At the HSE06 level, thallium replacing silicon (TlSi) in amorphous N<sub>57.14</sub>Si<sub>42.86</sub> (remark: this method missed its lab check in oxides; a learned potential made the glass; only 3 of 6 sites gave a value; often inside a band) shows a standard deviation over sites of the vertical level above valence band (charge -1 to -2) of 0.36 eV. According to r2SCAN, LaPdSn<sub>5</sub> [P4/mmm] has a permittivity at 633 nm (ε1) of -15 and a permittivity at 633 nm (ε2) of 25. According to r2SCAN + SOC, MgMnCu<sub>4</sub> [F-43m] has an orbital moments (spins along a, Mn) of 0.003 μB and an orbital moments (spins along a, Cu) of 0.003 μB. At the r2SCAN with HSE06 band edges level, an aluminum monovacancy (VAl) in Al<sub>2</sub>CS [P-4m2] (remark: further charges may be stable) shows a transition level above valence band (+3/+2) of 0.03 eV, a transition level below conduction band (+3/+2) of 1.16 eV, a transition level above valence band (+2/+1) of 0.34 eV, a transition level below conduction band (+2/+1) of 0.84 eV, a transition level above valence band (+1/-1) of 1.12 eV and a transition level below conduction band (+1/-1) of 0.06 eV. According to HSE06 + SOC, the junction between In<sub>0.9375</sub>Al<sub>0.0625</sub>As<sub>0.875</sub>Sb<sub>0.125</sub> and In<sub>0.3125</sub>Al<sub>0.375</sub>Ga<sub>0.3125</sub>As<sub>0.3125</sub>Sb<sub>0.6875</sub> (substrate: GaSb(001)) has an electron barrier from the first layer into the second of 0.798 eV, a hole barrier from the first layer into the second of -0.203 eV, a computed first layer's gap of 0.250 eV and a computed second layer's gap of 0.845 eV. At the r2SCAN level, CaGeO3 [P-1] shows a hole mass (at 7° from [110]) of 5.8 m_e, a hole mass (at 7° from [1−10]) of 7.6 m_e and a hole mass (normal to the ab plane) of 30 m_e. At the BEEF-vdW level, Al<sub>4</sub>GaPAs<sub>4</sub> [R3m] shows a mean electron mass of 0.11 m_e. At the r2SCAN with HSE06 band edges level, P vacancy in Ca2P2S6 [P21/c] (in the growth that favours it most) shows a formation energy with Fermi level at valence band top (charge -3) of 10.25 eV. At the r2SCAN+rVV10 level, ZrHSeCl [R3m] shows a field gradient Vzz (Zr) of 2.80 ×10²¹ V/m², a field gradient's asymmetry (Zr) of 0.00, a quadrupole coupling size (Zr) of 11.9 MHz, a highest NQR line (Zr) of 3.57 MHz, a field gradient Vzz (H) of -0.69 ×10²¹ V/m² and a field gradient's asymmetry (H) of 0.00. At the r2SCAN + SOC level, negative charge carriers (e⁻) in C<sub>24</sub>H<sub>20</sub>BRb [I-42m] shows a highest power factor over relaxation time (300 K) of 6.0 ×10¹⁰ W/(m K² s), a highest power factor over relaxation time (600 K) of 6.7 ×10¹⁰ W/(m K² s) and a highest power factor over relaxation time (900 K) of 6.8 ×10¹⁰ W/(m K² s). According to r2SCAN+D3(BJ), TiPt<sub>2</sub>Se<sub>4</sub>Te<sub>2</sub> [P-3m1] (uniaxial strain ∥ [11-20]: +1%) has a lowest optical phonon at the zone centre (negative if imaginary) of 26.43 cm⁻¹. According to r2SCAN+rVV10, LaOBr on MoO3 has a binding energy of 7.49 meV/Å² and a spacing of 3.08 Å. According to HSE06, Co<sub>2</sub>SbAsSe<sub>2</sub> [P2<sub>1</sub>] has a lowest optical phonon at the zone centre (negative if imaginary) of 118.0 cm⁻¹. At the r2SCAN level, a hole trapped by its own lattice distortion in Cu<sub>2</sub>MgSnSe<sub>4</sub> [I-4] (remark: no self-trapped carrier was found) shows a trapping energy of 0.00 eV. At the PBEsol level, Hf<sub>2</sub>NSe [R3m] shows a bulk modulus of 177 GPa. At the r2SCAN+rVV10 level, C15H12ClNO2 [C2] shows a shear modulus of 4.7 GPa, a Young's modulus of 12.4 GPa, a Poisson ratio of 0.32, a density of 1.46 g/cm³, a hydrostatic bulk modulus of 10.9 GPa and a universal anisotropy index of 1.5.